Hg2TeBr3 (P2_1/c) was studied in r2SCAN+rVV10 and r2SCAN, where its frequency of the most intense IR-active phonon equals 173 cm⁻¹, its absolute infrared intensity of the most intense band equals 73.2 km/mol, its total IR intensity equals 503 km/mol and its highest polar LO phonon frequency equals 190 cm⁻¹.
LiNi2P2 (I4/mmm) was studied in r²SCAN, where its P–P nearest-neighbor distance equals 2.16 angstrom, its first-neighbor distance r(Ni–P) equals 2.22 angstrom and its first-neighbor distance r(Li–P) equals 2.85 angstrom.
Within r²SCAN, MgIn2SnO6 (R3) (at 600 K) is found to have a κ_ph of 5.0 W/(m K), an isotopically pure κ_ph of 5.0 W/(m K), a lattice thermal conductivity at a crystallite size of 100 nm of 3.3 W/(m K), a lattice heat diffusivity of 1.6 mm²/s, a volumetric heat capacity at constant volume of 3.23 MJ/(m³ K) and a specific-heat-weighted anharmonic phonon linewidth in percent of frequency of 3.4.
BaMg2ZnSe4 (Cmcm) was studied in r2SCAN+rVV10, where its modulus of the magnesium nuclear quadrupole coupling e²Qq/h equals 3.86 MHz, its maximum magnesium nuclear quadrupole resonance (NQR) frequency equals 1.15 MHz, its electric field gradient V_zz at Zn equals -0.94 ×10²¹ V/m², its asymmetry parameter of the electric field gradient at Zn equals 0.40, its modulus of the zinc nuclear quadrupole coupling e²Qq/h equals 2.77 MHz and its maximum zinc nuclear quadrupole resonance (NQR) frequency equals 0.808 MHz.
Within PBEsol+D3(BJ), the (110) surface of B2NP (Pmc2_1) (10.0 Å film) is found to have a calculated E_g^dir of 1.286 eV.
Ta6C2N (P312) was studied in r²SCAN, where its volumetric mass density equals 15.24 g/cm³, its energy above the lowest-energy combination of other phases equals 31 meV per atom, its crystal binding energy relative to isolated atoms equals 8.31 eV/atom and its N(E_F) equals 0.29 per eV per atom.
Within r²SCAN, Sr5Au2Bi (I4/mcm) is found to have an elastic stiffness constant C11 of 53.6 GPa, an elastic stiffness constant C12 of 20.1 GPa, an elastic stiffness constant C13 of 23.3 GPa, an elastic stiffness constant C33 of 36.8 GPa, an elastic stiffness constant C44 of 16.6 GPa and an elastic stiffness constant C66 of 15.3 GPa.
Within r²SCAN, B2AsP (I-42d) is found to have an elastic stiffness constant C11 of 325 GPa, an elastic stiffness constant C12 of 70.2 GPa, an elastic stiffness constant C13 of 71.6 GPa, an elastic stiffness constant C33 of 324 GPa, an elastic stiffness constant C44 of 177 GPa and an elastic stiffness constant C66 of 176 GPa.
Within r2SCAN with HSE06 band edges, Mo3Si on CdSe(0001) (remark: this method failed a lab check: a barrier's change between two contacts on one III–V crystal; this method failed a lab check: a barrier's change between two nitrides or other such compounds on Si or Ge) is found to have an E_c − E_F at the interface of -0.313 eV and an E_F − E_v at the interface of 1.73 eV.
a-Si14C65H21 (density 1.864 g/cm³) was studied in r2SCAN+rVV10 (remark: a learned potential made the glass), where its elastic modulus equals 115.917 GPa, its CN_avg equals 3.286, its mean bond distance equals 1.630 angstrom, its per-atom formation energy equals 0.342 eV/atom and its pressure equals -0.749 GPa.
Within LDA, ZnIn2PbAs4 (I-42m) is found to have a V/N of 26.3 Å³/atom.
Within r2SCAN + spin-orbit coupling, n-type carriers in Sr3Mo2N6 (Imm2) is found to have a peak τ-scaled power factor σS²/τ at 300 K of 7.5 ×10¹⁰ W/(m K² s), a peak τ-scaled power factor σS²/τ at 600 K of 17 ×10¹⁰ W/(m K² s) and a peak τ-scaled power factor σS²/τ at 900 K of 27 ×10¹⁰ W/(m K² s).